Computed values

r2SCAN+rVV10 predicts that rhombohedral Gd₂SBr₂ in #166 has an E_exf of 14.5 meV/Å^2.
r2SCAN+rVV10 predicts that rhombohedral BiSb₃Te₆ in #166 has an E_exf of 20.0 meV/Å^2, an exfoliation energy per atom of 64 meV/atom and an ionization potential of the 2D sheet of 5.23 eV.